Crystal & Space group & Functional & 3d-projected electron count per Cu site in the occupied bands & Copper 3d band centre (filled states only, Fermi level at zero) [eV] \\
\hline
SrMgCu10 & Pmmm & r2SCAN & 9.8 & -3.11 \\